Calculated properties

* Mn2Al3Si3O11(OH)3 (P21/m): r²SCAN+U, Reuss's bound at 300 K bulk modulus 135 GPa